hexagonal NiSn (P6/mmm), 119Sn Mössbauer parameters / r²SCAN / mean isomer shift against CaSnO3 or SnO2 1.80 mm/s
orthorhombic Ca3Ag4Sn4 (Immm), 119Sn Mössbauer parameters / r²SCAN / mean isomer shift against CaSnO3 or SnO2 1.94 mm/s
AuSn2Te (R3m), 119Sn Mössbauer spectrum / r2SCAN+rVV10 / mean isomer shift against CaSnO3 or SnO2 2.71 mm/s
orthorhombic SrAuSn2 (Cmcm), 119Sn Mössbauer parameters / r²SCAN / mean isomer shift against CaSnO3 or SnO2 2.05 mm/s
orthorhombic Ba3Ga4Sn4 (Immm), 119Sn Mössbauer parameters / r²SCAN / mean isomer shift against CaSnO3 or SnO2 2.13 mm/s
Ca2AgAu3Sn4 (P-4m2), 119Sn Mössbauer spectrum / r²SCAN / mean isomer shift against CaSnO3 or SnO2 1.98 mm/s